Crystal  Space group  Method  Result
La5PtGa2  Pbam  r2SCAN meta-GGA  absorption of a small sphere in water (400 to 700 nm) 23 μm²/μm³; absorption of a small sphere in water (700 to 1350 nm) 5.1 μm²/μm³
Sr2CaAl2P4  C2/m  r2SCAN meta-GGA  distance to the next valence band 0.39 eV
Mg2SiS4  P-3m1  r2SCAN meta-GGA  energy of formation -1.30 eV/atom
BaSrPd2  Pmc21  r2SCAN meta-GGA  states at the Fermi level per eV per atom of its element (Ba 5d) 0.18; states at the Fermi level per eV per atom of its element (Sr 4d) 0.12; states at the Fermi level per eV per atom of its element (Pd 4d) 0.065